Computed values

mBJ gives ordered Mg0.6Zn0.4O (space group Immm) (P = 2 GPa) a calculated bandgap energy of 4.56 eV.
DFT-r2SCAN gives Fe4Co8Al3Si (space group R-3m) a calculated bandgap energy of 0.00 eV.
DFT-r2SCAN predicts that Fe3MnAs4 (space group Pm) has a single-crystal elastic constant C44 of 69.2 GPa, a single-crystal elastic constant C55 of 88.6 GPa, a single-crystal elastic constant C66 of 91.9 GPa, a single-crystal elastic constant C15 of -0.5 GPa, a single-crystal elastic constant C25 of 0.8 GPa and a single-crystal elastic constant C35 of -1.5 GPa.
DFT-r2SCAN gives Pd2EuAs2 (space group I4/mmm) a ħω_p of 3.87 eV, a vF,rms of 4.83 ×10⁵ m/s, a ρ0λ product of 16.4 ×10⁻¹⁶ Ω m², a minimum unscreened plasma frequency of 3.61 eV, a Drude plasma energy (maximum over directions) of 4.34 eV and a best-axis ρλ of 13.4 ×10⁻¹⁶ Ω m².
r²SCAN+rVV10 with HSE06 band edges gives a Li vacancy in C20H44Li2N4 (space group P-1) an unpaired electron count at charge 0 of 1 and an unpaired electron count at charge -1 of 0.00.
r²SCANh gives FeNa3As2 (space group Ibam) a site magnetic moment (max.) of 3.47 μ_B and a magnetization of 0.00 T.
HISS predicts that ZnBeMgSe3 (space group P3m1) ([1-100]–[0001] shear strain: +1.2%) has a calculated bandgap energy of 3.67 eV.
DFT-r2SCAN gives ReNa2O3 (space group P6_3/mcm) (T/K = 600) a third- to second-order force ratio F3/F2 in percent at classical thermal displacements of 23, a percentage contribution of four-phonon processes to the scattering of heat-carrying phonons of 22 and a percentage contribution of tunneling to thermal conductivity of 20.
r²SCAN+rVV10 gives SnLaSe (space group I4/mmm) an average volume per atom of 28.2 A^3/atom.
DFT-r2SCAN gives Ca2YBiO6 (space group R3) an yttrium 4d occupation number per atom of 1.2, a barycentre of the filled part of the Y 4d band referenced to the valence band edge Ev of -1.84 eV, a bismuth 6s occupation number per atom of 1.0, a barycentre of the filled part of the Bi 6s band referenced to the valence band edge Ev of -7.96 eV, a bismuth 6p occupation number per atom of 1.1 and a barycentre of the filled part of the Bi 6p band referenced to the valence band edge Ev of -3.33 eV.
DFT-r2SCAN predicts that AgZnAsS3 (space group Cc) (at 300 K) has a phonon thermal conductivity in the a direction inside one 100 nm grain of 0.63 W/(m K), a lattice contribution to the thermal conductivity along b within one grain of size 100 nm of 0.47 W/(m K) and a lattice thermal conductivity along the c axis within a single 100 nm grain of 0.52 W/(m K).
Meep, on r²SCAN predicts that Tl2Mg4Ac (space group P4_2/mnm) has a wire-grid extinction ratio (ER) at λ = 193 nm of 2.0 dB and a WGP transmission T (λ = 193 nm) of 24 %.